{"formula": "ReGa", "sg": "P2_13, No. 198", "xc": "r2SCAN", "volume of the conventional unit cell [Å³]": 116.7, "number of atoms in the cell": 8, "volume per atom [Å³]": 14.59}
{"formula": "MnZnSn2O6", "sg": "R3, No. 146", "xc": "HISS", "volume of the conventional unit cell (hexagonal axes, Z = 3) [Å³]": 346.2}
{"formula": "LaYMg2Cd4", "sg": "P4/mmm", "xc": "GAM", "volume of the conventional unit cell (Z = 1) [Å³]": 204.6, "volume per atom [Å³]": 25.58}
{"formula": "CuP2MoSe6", "sg": "C2/c, No. 15", "xc": "rev-vdW-DF2", "volume of the conventional unit cell [Å³]": 904.5, "number of formula units Z": 4, "volume per atom [Å³]": 22.61}
{"formula": "InAu2Sb", "sg": "P-6m2", "xc": "vdW-DF-cx", "volume of the conventional unit cell (Z = 1) [Å³]": 91.52, "volume per atom [Å³]": 22.88}
{"formula": "Pb3S2Se", "sg": "I4/mmm, No. 139", "xc": "SevenNet-l3i5 (machine-learned potential)", "volume of the conventional unit cell [Å³]": 337.2, "number of atoms in the cell": 12, "volume per atom [Å³]": 28.10}
{"formula": "LuCu2O4", "sg": "I4_1/a, No. 88", "xc": "r²SCAN+U", "volume of the conventional unit cell (Z = 4) [Å³]": 295.1}
{"formula": "Ta3VO10", "sg": "Amm2, No. 38", "xc": "r2SCAN", "volume of the conventional unit cell [Å³]": 457.3, "number of atoms in the cell": 28, "volume per atom [Å³]": 16.33}
{"formula": "Ti2MoPt", "sg": "Fm-3m", "xc": "PBEsol", "volume of the conventional unit cell (Z = 4) [Å³]": 239.8}
{"formula": "Rb2SnOF4", "sg": "P4/mmm, No. 123", "xc": "r²SCAN+rVV10", "volume of the conventional unit cell [Å³]": 152.8, "number of atoms in the cell": 8, "volume per atom [Å³]": 19.10}
{"formula": "YMn2Ge2", "sg": "I4/mmm, No. 139", "xc": "r2SCAN", "volume of the conventional unit cell (10 atoms) [Å³]": 181.0}
{"formula": "NaCrN2", "sg": "R-3m", "xc": "r2SCAN", "volume of the conventional unit cell (hexagonal axes, 12 atoms) [Å³]": 118.9}
{"formula": "Bi4STeSe4", "sg": "Cm, No. 8", "xc": "HSE06+D3", "volume of the conventional unit cell [Å³]": 594.0, "number of atoms in the cell": 20}
{"formula": "SrAgGe3", "sg": "I4mm, No. 107", "xc": "r2SCAN", "volume of the conventional unit cell [Å³]": 219.5, "number of atoms in the cell": 10}
{"formula": "PrPt4In", "sg": "F-43m", "xc": "r2SCAN", "volume of the conventional unit cell [Å³]": 451.9, "number of formula units Z": 4}
{"formula": "Pt", "sg": "Fm-3m, No. 225", "xc": "rSCAN", "volume of the conventional unit cell (4 atoms) [Å³]": 61.36, "volume per atom [Å³]": 15.34}